DFT results

We ran MACE-MPA-0 (machine-learned potential) on monoclinic Cu2Ag3 in C2/m and found that its lowest q = 0 optical phonon frequency ν_opt (minus sign if imaginary) is 87.24 cm⁻¹.

When tetragonal MnCoFe2 in P4/mmm (3 + 3 superlattice) is calculated with PET-OMat-S (machine-learned potential), the heat of formation is 0.0 eV/atom.

When a film of hexagonal YCu5(0001) on rhombohedral bismuth selenide (0001) is calculated with r2SCAN+rVV10 (remark: this method failed a lab check: work of separation), the work of separation is 1.71 J/m2.

We ran HSE06+BSE on MgAl2O4 spinel (-1% biaxial strain in the (110) plane) and found that its refractive index at λ = 589 nm from the Bethe–Salpeter equation is 1.771. Experimentally, unstrained MgAl2O4 (spinel, Fd-3m) has a refractive index of 1.718 (at 589 nm).